BiTe$_{2}$ (P-1, no. 2)
functional: rVV10
unit cell volume: 215.4 Å³
number of formula units Z: 2

Cd2HgO3 (R-3m)
functional: r2SCAN+D4
unit cell volume (hexagonal axes): 269.0 Å³
number of formula units Z: 3

Pt$_{3}$SSe$_{2}$Te$_{3}$ (P3m1, no. 156)
functional: PBE+D3(BJ)
unit cell volume (9 atoms): 193.0 Å³
volume per atom: 21.44 Å³

Mg2GeSiN4 (I-42m)
functional: r2SCAN
unit cell volume (16 atoms): 176.6 Å³